DFT results

crystal; space group; method; result
Ba2 Ir1 Zn1; R3m, #160; r2SCAN+rVV10; "exfoliation energy 29.8 meV Å⁻²; exfoliation energy E_exf 127 meV atom⁻¹; monolayer density of states at the Fermi level 0.57 per eV per atom; work function W of the 2D sheet 2.76 eV; monolayer thickness excluding van der Waals radii 4.06 Å"
Mn2TiTe6; C2/m; r2SCAN+rVV10; "exfoliation energy 20.6 meV Å⁻²; exfoliation energy E_exf 86 meV atom⁻¹; interlayer binding energy for an energetically more favourable stacking 22.5 meV Å⁻²; monolayer density of states at the Fermi level 0.45 per eV per atom; work function W of the 2D sheet 4.86 eV"
Se5 Ti1; Cmcm, #63; r2SCAN+rVV10; "exfoliation energy 17.6 meV Å⁻²; exfoliation energy E_exf 64 meV atom⁻¹; work function W of the 2D sheet 4.79 eV; monolayer thickness excluding van der Waals radii 4.87 Å; interlayer distance in the bulk crystal 6.73 Å"
Ag1 As2 F12; P-1, #2; r2SCAN+rVV10; "exfoliation energy 14.4 meV Å⁻²; exfoliation energy E_exf 23 meV atom⁻¹; monolayer ionization potential 10.42 eV; 1L electron affinity 9.26 eV; monolayer total magnetic moment 1 μB per formula unit"
S3 Se1 Ti2; R-3m, #166; r2SCAN+rVV10; "exfoliation energy 18.4 meV Å⁻²; exfoliation energy E_exf 63 meV atom⁻¹; interlayer binding energy for an energetically more favourable stacking 21.2 meV Å⁻²; work function W of the 2D sheet 5.80 eV; monolayer thickness excluding van der Waals radii 3.18 Å"
Au1 F11 Pd2; Ibam, #72; r2SCAN+rVV10; "exfoliation energy 10.8 meV Å⁻²; exfoliation energy E_exf 32 meV atom⁻¹; monolayer ionization potential 9.68 eV; 1L electron affinity 8.50 eV"
P6 S18 Zn4; C2/m, #12; r2SCAN+rVV10; "exfoliation energy 14.9 meV Å⁻²; exfoliation energy E_exf 51 meV atom⁻¹; monolayer ionization potential 6.33 eV; 1L electron affinity 4.30 eV"
Cu1 Nb4 Se6 Te2; C2/m, #12; r2SCAN+rVV10; "exfoliation energy 21.7 meV Å⁻²; exfoliation energy E_exf 36 meV atom⁻¹; interlayer binding energy for an energetically more favourable stacking 24.2 meV Å⁻²; monolayer density of states at the Fermi level 0.43 per eV per atom; work function W of the 2D sheet 5.35 eV"